{"formula": "Ti6PtTe2(10-10) slab", "sg": "P-62m, #189", "case": "thickness t = 12.5 Å", "xc": "PBEsol", "near-Fermi-level density of states (DOS, window half-width ≈ 0.2 eV) [states/eV per atom]": 1.295}
{"formula": "Ca8AsP3I4", "sg": "R-3m, #166", "case": "C-for-P substitution, defect formation energy minimized over growth conditions", "xc": "r2SCAN+rVV10 with HSE06 band edges", "ΔH_f (E_F = E_VBM + E_g/2) [eV]": 1.57}
{"formula": "Th5Ge4As", "sg": "I4/m", "xc": "r2SCAN+rVV10", "density [g/cm^3]": 9.10, "energy above the convex hull of competing phases [meV/atom]": -1, "cohesive energy per atom [eV/atom]": 6.17, "N(E_F) [per eV per atom]": 0.32}
{"formula": "orthorhombic GeS", "sg": "Pnma", "xc": "r2SCAN+D4", "energy barrier for interlayer sliding [meV/Å^2]": 7.50}
{"formula": "Ag4SbTe4", "sg": "C2/m", "xc": "r2SCAN+rVV10", "interband imaginary permittivity ε″ at 3 eV": 15, "interband imaginary permittivity ε″ at 5 eV": 5.9}
{"formula": "TaPt3", "sg": "Pmmn, #59", "xc": "PBEsol with spin–orbit coupling", "Eliashberg coupling constant λ": 0.37, "partial λ of the lowest three phonon branches relative to λ_tot [%]": 20, "T_c [K]": 0.14, "anisotropic T_c [K]": 0.16, "McMillan superconducting critical temperature [K]": 0.16, "Tc (Allen-Dynes) [K]": 0.16}
{"formula": "RuMn3Ag2", "sg": "Pm, #6", "xc": "PET-OMat-S (machine-learned potential)", "remark": "doubtful", "VRH shear modulus G [GPa]": 32.57, "E_VRH [GPa]": 88.35, "polycrystalline Poisson's ratio ν (Hill average)": 0.356, "polycrystalline longitudinal sound velocity [km s⁻¹]": 4.115, "transverse acoustic velocity v_T in polycrystalline form [km s⁻¹]": 1.944, "elastic Debye temperature θ_D [K]": 261.4}
{"formula": "scandium oxyiodide", "sg": "Pmmn, #59", "xc": "HSE06", "theoretical direct band gap [eV]": 3.41, "theoretical band-gap energy (incl. SOC) [eV]": 3.08, "density [g/cm^3]": 4.15, "energy above the convex hull of competing phases [meV/atom]": 16}
{"formula": "TaCo8", "sg": "I4/mmm", "xc": "EAM (force field)", "VRH shear modulus G [GPa]": 67.35, "E_VRH [GPa]": 180.4, "elastic tensor component C11 [GPa]": 288.4, "elastic tensor component C12 [GPa]": 102.8, "elastic tensor component C13 [GPa]": 165.6, "elastic tensor component C33 [GPa]": 237.5}
{"formula": "PdInSn", "sg": "Fmmm, #69", "xc": "r2SCAN", "width of the photon-energy range with hyperbolic dispersion [eV]": 0.00, "⟨ε_2^inter⟩ (800–2500 nm)": 41}
{"formula": "La5Si2As2", "sg": "Cmce, #64", "xc": "r2SCAN+rVV10", "N(E_F) [per eV per atom]": 0.74}
{"formula": "Ba2AuIn7", "sg": "P-4m2, #115", "xc": "r2SCAN", "theoretical band-gap energy (incl. SOC) [eV]": 0.00}
{"formula": "LaAl3O6", "sg": "C2/c", "xc": "r2SCAN", "maximum polar-mode LO frequency ω_LO [cm-1]": 1017}
{"formula": "YAgF4", "sg": "I41md, #109", "xc": "r2SCAN", "average QTAIM atomic volume of Ag [Å^3]": 21.7, "average QTAIM atomic volume of Y [Å^3]": 12.7, "average QTAIM atomic volume of F [Å^3]": 16.9}
{"formula": "V3SBr7", "sg": "Cm, #8", "xc": "HSE06", "theoretical band gap [eV]": 2.10}
{"formula": "ScIn(PO4)2", "sg": "I-4m2", "case": "at 600 K", "xc": "r2SCAN", "median mean free path of heat carriers [nm]": 13, "κ-weighted median phonon speed [km s⁻¹]": 3.8, "κ-weighted median phonon relaxation time [ps]": 3.0}
{"formula": "V3CSe3", "sg": "P21/m, #11", "xc": "r2SCAN", "V 3d partial density of states at the Fermi level per eV per V atom": 0.57, "C 2p partial density of states at the Fermi level per eV per C atom": 0.018, "Se 4p partial density of states at the Fermi level per eV per Se atom": 0.069}
{"formula": "LiMgPdSn-type VFeCoSi", "xc": "LDA", "theoretical band gap [eV]": 0.00}
{"formula": "film of In (101) on HfN (001)", "xc": "r2SCAN+rVV10", "work of separation (WoS) [J/m2]": 1.67, "work of adhesion (capped at twice the metal surface energy) [J/m2]": 1.03, "contact angle θ [°]": 0, "equilibrium interfacial distance d_0 [Å]": 2.76}
{"formula": "Al3BNP3", "sg": "Cm", "xc": "HSE06", "theoretical band gap [eV]": 0.99}
{"formula": "CaLa2ZrAs4", "sg": "P2/m", "xc": "r2SCAN+rVV10", "bare plasma frequency ω_pl [eV]": 1.55, "RMS Fermi velocity [×10⁵ m/s]": 4.35, "ρ·λ [×10⁻¹⁶ Ω m²]": 93.7, "smallest intraband plasma frequency [eV]": 1.47, "largest intraband plasma frequency [eV]": 1.58, "ρλ product along the best axis [×10⁻¹⁶ Ω m²]": 90.3}
{"formula": "LiTi2(PO4)3", "sg": "R-3c", "xc": "r2SCAN", "√⟨u²⟩ per Cartesian component for Li at 298 K [Å]": 0.278, "√⟨u²⟩ per Cartesian component for Ti at 298 K [Å]": 0.069, "√⟨u²⟩ per Cartesian component for P at 298 K [Å]": 0.069, "√⟨u²⟩ per Cartesian component for O at 298 K [Å]": 0.100}
{"formula": "orthorhombic WP2 (111)/trigonal BaMg2As2 (0001) junction", "xc": "r2SCAN+rVV10", "minimum distance across the interface d_min [Å]": 2.41, "interface dipole potential step ΔV [eV]": 1.20}
{"formula": "Cs3Ga3Sb2AsH3", "sg": "R3", "xc": "PBEsol", "bulk modulus B_0 [GPa]": 29}